First-principles data

defect chalcopyrite HgIn2Te4 by DFT (PBEsol) → unit cell volume (Z = 2) 478.7 Å³, volume per atom 34.20 Å³
PbCrAsO6 (space group P312, #149) by r2SCAN+U → volume of the unit cell (Z = 1) 112.0 Å³
Ba6AuZn2 (space group C2/m, #12) by DFT (r2SCAN) → cell volume V 6384 Å³, number of atoms in the cell 144
AlBN2 (space group P-6m2, #187) by rev-vdW-DF2 → conventional cell volume 49.68 Å³, number of formula units Z 1
osbornite (titanium mononitride) by DFT (r2SCAN) → volume of the unit cell 76.20 Å³, number of formula units Z 4
indium(III) antimonide-I by r2SCAN+rVV10 → cell volume (8 atoms) 277.3 Å³
MgHf14N14Cl14 (space group R-3, #148) by DFT (r2SCAN) → volume of the unit cell (hexagonal axes, Z = 3) 2245 Å³, volume per atom 17.40 Å³
NiAgAl4 (space group P4/mmm) by DFT (r2SCAN) → volume of the unit cell (Z = 1) 100.3 Å³
arsenic(III) selenide (space group Pna21, #33) by r2SCAN+D4 → conventional cell volume 568.6 Å³, number of atoms in the cell 20, volume per atom 28.43 Å³
TiSSe (space group P-6m2, #187) by PBE+D3(BJ) → unit cell volume 117.7 Å³, number of formula units Z 2
bismuth monochloride (space group C2/m, #12) by PET-MAD-S 1.6+D3(BJ) (machine-learned potential) → unit cell volume 508.2 Å³, number of formula units Z 8, volume per atom 31.76 Å³
Hf2Sn (space group Cmcm, #63) by PET-OMAD-S (machine-learned potential) → unit cell volume 250.7 Å³, number of atoms in the cell 12
PdAu2 (space group Cmmm, #65) by DFT (r2SCAN) → unit cell volume 199.9 Å³, number of formula units Z 4, volume per atom 16.65 Å³
SnIBr2 (space group C2/m, #12) by rev-vdW-DF2 → cell volume (Z = 4) 678.0 Å³, volume per atom 42.37 Å³
MnMoCo2 (space group P4/mmm, #123) by SOGGA → volume of the conventional unit cell (Z = 1) 45.02 Å³
Ca3Sc2O6 (space group I4/mmm, #139) by rigid-ion Morse (force field) → volume of the unit cell 309.4 Å³, number of atoms in the cell 22
CoSn15Te16 (space group P1) by r2SCAN+rVV10 → volume of the conventional unit cell (64 atoms) 2002 Å³
Fe5IrPt4 (space group Pmmm) by DFT (r2SCAN) → cell volume (Z = 1) 138.0 Å³
Ti2Si3C5 (space group P3m1) by PET-MAD-S 1.6 (machine-learned potential) → cell volume (10 atoms) 113.9 Å³
YNiIn (space group P-62m, #189) by DFT (PBEsol) → unit cell volume (9 atoms) 175.0 Å³
Ru2Co2Ag (space group I4mm, #107) by DFT (r2SCAN) (remark: doubtful) → conventional cell volume (10 atoms) 133.3 Å³
Ni3Al4 (space group C2/m, #12) by DFT (LDA) → unit-cell volume 188.6 Å³, number of atoms in the cell 14
Rb2TiBr2Cl4 (space group I4/mmm, #139) by DFT (PBEsol) → unit-cell volume (Z = 2) 510.3 Å³, volume per atom 28.35 Å³
Sc6As2Te3Se (space group C2/m) by DFT (r2SCAN) → cell volume (24 atoms) 550.3 Å³
BaSr3Sn4O12 (space group Im-3m) by rigid-ion Morse (force field) → cell volume 544.3 Å³, number of formula units Z 2
ZrNbI4 (space group Cm, #8) by PBE+D3 → volume of the unit cell 358.3 Å³, number of atoms in the cell 12, volume per atom 29.86 Å³
Ti2PdPt3 (space group Cmmm) by DFT (r2SCAN) → unit-cell volume 181.6 Å³, number of atoms in the cell 12
InSbSeTe2 (space group C2/m, #12) by PET-MAD-S 1.6+D3(BJ) (machine-learned potential) → unit cell volume (20 atoms) 597.2 Å³
In5P2As2Sb (space group C2, #5) by DFT (r2SCAN) → cell volume 570.8 Å³, number of formula units Z 2
In2Ga3Al2As7 (space group R3m, #160) by DFT (r2SCAN) → cell volume (hexagonal axes, 42 atoms) 1024 Å³
wolframite-type manganese molybdate by DFT (PBE) → cell volume V (Z = 2) 135.8 Å³
ordered Mg0.5Cd0.5Te (space group Pmn21, #31) by DFT (PBE) → unit-cell volume 283.5 Å³, number of atoms in the cell 8